Computed values

Ag₃Sn₂Ge₃P₆ (I4̄3m), small electron polaron by DFT-r2SCAN (remark: no self-trapped carrier was found) → trapping energy 0.00 eV
Sc4Nb2Si3C3 (C2/c) by DFT-r2SCAN → formation enthalpy -0.73 eV atom⁻¹